[ensemble Monte Carlo (on r2SCAN's valleys corrected by HSE06, with an input set by hand)] chalcopyrite MgGeAs2, bands: hse06, direction: fastest, kelvin: 300, field: 100, length: 50, screening: 0.002 (remark: with an input chosen by hand): electron peak velocity v_peak = 1.08 10⁷ cm/s, field required for 90% of maximum electron velocity = 0.9 kV/cm, threshold field E_th for peak electron velocity = 1.3 kV/cm, relative decrease in electron velocity between the peak-velocity field and twice that field = 30 %, electron drift velocity at 100 kV/cm = 0.34 10⁷ cm/s, average electron energy at 100 kV/cm = 0.391 eV
[ensemble Monte Carlo (on r2SCAN's valleys corrected by HSE06)] K2CuTaSe4 (Fddd): electron peak velocity v_peak = 0.27 10⁷ cm/s, field required for 90% of maximum electron velocity = 490 kV/cm, electron mobility parallel to the electric field (Monte Carlo) = 7 cm²/(V s), average electron energy at 100 kV/cm = 0.047 eV, average electron velocity over the first 50 nm at 100 kV/cm = 0.07 10⁷ cm/s, electron drift velocity at 100 kV/cm = 0.07 10⁷ cm/s